1. tetragonal CoGaCrO<sub>4</sub> (P4<sub>1</sub>22, tetragonal): r²SCAN+U Co magnetic moment 2.51 μB, Cr magnetic moment -2.45 μB
2. monoclinic Ca<sub>2</sub>TiSnPN<sub>3</sub> (Pm, monoclinic), +2.4% (001) biaxial strain: PBEsol E(ε) − E(0) 9.464 meV atom⁻¹, mean in-plane stress σ<sub>∥</sub> (positive = tensile) 4.249 GPa
3. rhombohedral Sr<sub>2</sub>ZnRhO<sub>6</sub> (R-3, rhombohedral): r2SCAN Rh–O nearest-neighbor distance 1.93 Å, Zn–O nearest-neighbor distance 2.05 Å, Sr–O nearest-neighbor distance 2.53 Å
4. Sr2AuN (strontium gold nitride) (Cmcm, no. 63): r2SCAN orbital-resolved DOS at E<sub>F</sub> for Sr 4d (eV⁻¹ per Sr atom) 0.043, orbital-resolved DOS at E<sub>F</sub> for Au 5d (eV⁻¹ per Au atom) 0.005, orbital-resolved DOS at E<sub>F</sub> for N 2p (eV⁻¹ per N atom) 0.15